KAgO (I4/mmm, #139); DFT-PBE; conventional cell volume (24 atoms): 553.2 Å³
cubic Laves phase SrAl2; DFT (r2SCAN); cell volume V (Z = 8): 565.8 Å³; volume per atom: 23.57 Å³
Na2AgNbO2 (P-6m2, #187); DFT (r2SCAN); volume of the conventional unit cell (Z = 1): 83.58 Å³; volume per atom: 13.93 Å³
TiNiGe (P-62m, #189); PET-OMat-S (machine-learned potential); cell volume V (Z = 3): 125.8 Å³
Ge5Si2C (Cmm2); hybrid DFT (HSE06); cell volume V (Z = 2): 301.4 Å³; volume per atom: 18.84 Å³
CsAsH (C2/m, #12); PET-MAD-S 1.6 (machine-learned potential); cell volume V (Z = 4): 351.4 Å³
ZrScAg2Ga2 (C2/m, #12); hybrid DFT (HSE06); unit-cell volume: 223.1 Å³; number of formula units Z: 2
HgCoS2 (R-3m, #166); DFT-PBEsol; volume of the unit cell (hexagonal axes): 212.9 Å³; number of formula units Z: 3
VRuPtAu (Pmmm, #47); SOGGA; cell volume (Z = 1): 57.19 Å³
indium (R-3m, #166); r2SCAN+D3(BJ); unit cell volume (hexagonal axes): 78.75 Å³; number of atoms in the cell: 3
NiAuZn2 (P4/mmm); DFT (r2SCAN); volume of the unit cell (Z = 1): 54.32 Å³
CsBiGeS4 (P21/c, #14); vdW-DF-cx; unit cell volume (Z = 4): 779.8 Å³; volume per atom: 27.85 Å³
ZrTi3Si8 (C222); DFT-PBEsol; cell volume (24 atoms): 346.9 Å³
Y8Zr4Co5Al (Immm, #71); DFT (r2SCAN); unit cell volume (Z = 2): 819.4 Å³
Sb8Te3 (C2/m, #12); r2SCAN+rVV10; unit-cell volume: 697.3 Å³; number of atoms in the cell: 22
antiperovskite Cr3PtN; revTPSS (remark: not the ground state; doubtful); cell volume (5 atoms): 54.86 Å³
RbMg4P3 (R-3m, #166); r2SCAN+rVV10; cell volume V (hexagonal axes): 571.7 Å³; number of atoms in the cell: 24; volume per atom: 23.82 Å³
MgZnAl (Cmcm, #63); DFT-PBEsol; unit cell volume: 213.4 Å³; number of formula units Z: 4; volume per atom: 17.78 Å³
BaRhN (P42/mmc); DFT (r2SCAN); unit cell volume: 123.7 Å³; number of atoms in the cell: 6
Ni2As (Cmc21, #36); DFT (r2SCAN); cell volume: 292.8 Å³; number of formula units Z: 8
LiTlMoBr6 (P-3, #147); r2SCAN+U+rVV10; cell volume V (Z = 2): 523.4 Å³; volume per atom: 29.08 Å³
barium indium tantalate (P4/mmm, #123); MACE-MPA-0 (machine-learned potential); unit cell volume: 149.3 Å³; number of formula units Z: 1
SnS2O6 (Pa-3, #205); DFT-PBE; volume of the conventional unit cell: 534.2 Å³; number of atoms in the cell: 36
Mn2CoSn (F-43m, #216); DFT (r2SCAN); unit-cell volume: 238.7 Å³; number of formula units Z: 4
ε-Ti2N (P42/mnm); DFT (LDA); cell volume V (Z = 2): 71.03 Å³
Pt4Ag4Cd (I4/mmm, #139); DFT-PBE; conventional cell volume: 303.7 Å³; number of atoms in the cell: 18
Ba2H2O2ClBr (P3m1, #156); hybrid DFT (HSE06); volume of the unit cell: 184.6 Å³; number of formula units Z: 1
SrGa2Al6 (P4/mmm, #123); DFT (r2SCAN); cell volume V: 168.9 Å³; number of atoms in the cell: 9; volume per atom: 18.77 Å³
lacunar spinel GaNb4S8; DFT (r2SCAN); cell volume V: 1011 Å³; number of formula units Z: 4
Gd2MnTiO6 (P21/c, #14); DFT-PBE; unit-cell volume (Z = 2): 242.0 Å³
bismuth selenide (C2/m, #12); GFN1-xTB (tight binding); unit-cell volume (Z = 2): 256.9 Å³; volume per atom: 25.69 Å³
Mg3Zn3Se5Te (P3m1, #156); vdW-DF3-opt1; unit-cell volume: 303.1 Å³; number of formula units Z: 1